zinc hydrogen sulfate (Zn(HSO4)2) in P21/c, electron transport by HSE06 with spin–orbit coupling => 900 K Seebeck coefficient when doped to 1e+18 carriers per cubic centimeter -558 μV K⁻¹, 900 K Seebeck coefficient when doped to 1e+19 carriers per cubic centimeter -361 μV K⁻¹, 900 K Seebeck coefficient when doped to 1e+20 carriers per cubic centimeter -176 μV K⁻¹
BaSi2O5 in Pnma, Si 2p3/2 core level by HSE06 => E_B referred to the valence-band maximum (VBM) 98.84 eV
RbSnMoF6 in Imma by r2SCAN+U => calculated min. direct gap 2.98 eV, bandgap calculated with spin–orbit coupling (SOC) 2.91 eV
CsRbSe3 in Cmc21 by r2SCAN+rVV10 => m_e* 0.55 m_0
Rb2ZrAs2S6 in P-3 by r2SCAN+rVV10 => Rb-projected mean phonon frequency 73 cm⁻¹, Zr-projected mean phonon frequency 152 cm⁻¹, As-projected mean phonon frequency 170 cm⁻¹, S-projected mean phonon frequency 219 cm⁻¹
Nb4Mo3Ru in Pmmm, (011) surface, ending in NbMo over NbMo and NbMo by r2SCAN => workfunction 3.76 eV
La5Sn3Cl in P63/mcm by r2SCAN => unscreened plasma frequency 1.45 eV, √⟨v_F²⟩ 2.45 ×10⁵ m/s, figure of merit ρ_0λ 60.8 ×10⁻¹⁶ Ω m², plasma frequency along the direction where it is lowest 1.07 eV, largest principal value of ω_p 2.01 eV, ρλ along the most favorable axis 32.1 ×10⁻¹⁶ Ω m²
NaGdMgWO6 in P21 by r2SCAN => mean Na on-site force constant 51 N/m, mean Gd on-site force constant 217 N/m, mean Mg on-site force constant 167 N/m, mean W on-site force constant 704 N/m, mean O on-site force constant 225 N/m
Ca4BiSbS in Cmcm by r2SCAN+rVV10 shifted to the HSE06 gap => calculated absorption onset energy minus bandgap 0.37 eV, direct absorption onset at α = 10 μm⁻¹ 2.02 eV, coefficient of direct absorption for 589 nm light 13 per μm, ideal solar conversion efficiency of a 0.5 micron thick PV cell without phonon-assisted absorption 21.3 %
BaAl2Te4 in I422 by r2SCAN+rVV10 => E_form -1.05 eV atom⁻¹
Be2GeCN4 in I-4 by r2SCAN => average volume per atom 7.6 Å3/atom
K2Pd(IO3)6 in R-3 by r2SCAN => energy above the hull (EAH) 0.0 meV atom⁻¹, E_coh per atom 2.96 eV atom⁻¹, ρ 4.93 g/cm^3, DFT+SOC formation energy -0.564 eV atom⁻¹
CaP7 in P21/c, (10-1) facet, top layer Ca, then 2 P, from the bulk band edges by HSE06 => CBM depth below vacuum 3.02 eV
Co2Al9 in P21/c, at 300 K by r2SCAN => median mean free path of heat carriers 40 nm, median speed of heat-carrying phonons 4.2 km/s, thermal-conductivity-weighted median phonon lifetime 7.5 ps
Al2MoO6 in P42/mnm by AMSET without the carriers' screening of phonons (r2SCAN's bands fitted to HSE06's, with spin-orbit coupling) => AMSET-calculated electron mobility μ_e at 900 K 3 cm²/Vs, (S²σ)_max (n-type, T = 900 K, AMSET) 2.5 μW/(cm K²), thermoelectric power from AMSET for 10¹⁹ electrons/cm³ at 900 K -424 μV K⁻¹, maximum n-type thermoelectric figure of merit at 900 K for an assumed κ_L 0.20, μ_e (AMSET, 900 K, second-best axis) 2 cm²/Vs, polar optical phonon scattering rate of electrons in the pure crystal at 900 K 493.8 per ps
ScGaAlN3 in I4mm, at 8 GPa by PBEsol => average volume per atom 9.4 Å3/atom
Nb4Tc2O15 in C2/c by r2SCAN => modulus of elasticity in shear 65 GPa, Young's modulus (Y) 168 GPa
ordered Hg0.5Cd0.5Te0.5Se0.5 in R3m by r2SCAN+rVV10 => magnetic moment 0.00 μB/atom
YAH (yttrium orthoaluminate) by r2SCAN => calculated electronic band gap 4.36 eV
corundum-type titanium sesquioxide in R-3c, Au substitutional on Ti, 6.25% Au by HSE06 => average DOS within approximately ±0.4 eV of the Fermi level 0.165 states/eV per atom
ordered In0.5Ga0.5P in P3m1, 3 + 3 superlattice by r2SCAN => ρ 4.460 g/cm^3, avg. NN distance r_NN 2.430 Å, unit-cell edge length a 4.000 Å, c 19.87 Å, average bond length from In to its 4 closest atoms 2.512 Å, average bond length from Ga to its 4 closest atoms 2.413 Å
chalcopyrite BeSnP2 by r2SCAN => ⟨ε_static⟩ 11.8, average polar optical phonon (POP) energy 42 meV, mean phonon frequency 38 meV
In5AlSb3As3 in P3m1, on the lattice of Ga5AlSb3As3 by MACE-MPA-0 (machine-learned potential) => single-crystal elastic constant C44 12.50 GPa, VRH Poisson's ratio 0.428, longitudinal wave speed c_L in a polycrystal 4.370 km/s, v_t (polycrystal) 1.552 km/s, Debye temperature from elastic wave velocities 175.5 K
C24H20I2N4O10 in P-1 by r2SCAN+rVV10 => number of electrons in occupied 2p states per C atom 2.6, centroid of the occupied C 2p PDOS (E_VBM = 0) -5.43 eV, number of electrons in occupied 1s states per H atom 0.6, centroid of the occupied H 1s PDOS (E_VBM = 0) -6.89 eV, number of electrons in occupied 2p states per O atom 4.5, centroid of the occupied O 2p PDOS (E_VBM = 0) -4.41 eV